At the HSE06 level, Ba2Zn intermetallic in No. 12 shows a volume of the unit cell of 267.7 Å³ and a number of formula units Z of 2.
At the r2SCAN level, La3AgN (lanthanum silver nitride) in No. 63 shows a conventional cell volume (Z = 4) of 525.6 Å³ and a volume per atom of 26.28 Å³.